Computed values

[GGA-PBEsol] bcc gold: cell volume = 34.02 Å³, number of atoms in the cell = 2
[HSE] Mn1 Pt1 in Pm-3m, #221 (remark: not the ground state): volume of the conventional unit cell (Z = 1) = 30.60 Å³
[r2SCAN+rVV10] Cl1 S1 V1 in P-3m1, #164: conventional cell volume (Z = 2) = 120.1 Å³
[optB88-vdW] trigonal selenium: cell volume V = 80.77 Å³, number of atoms in the cell = 3
[GGA-PBEsol] Hf1 N4 Si1 Zr2 in Pmm2, #25: conventional cell volume (8 atoms) = 87.00 Å³
[revTPSS] bismuth oxyselenide in I4/mmm, #139: unit cell volume (10 atoms) = 184.5 Å³, volume per atom = 18.45 Å³
[GGA-PBEsol] Ti1 V5 in Cmmm, #65: unit cell volume = 162.1 Å³, number of formula units Z = 2
[r²SCAN] Ag1 Rh1 Sr2 in Fm-3m, #225: unit-cell volume = 415.2 Å³, number of formula units Z = 4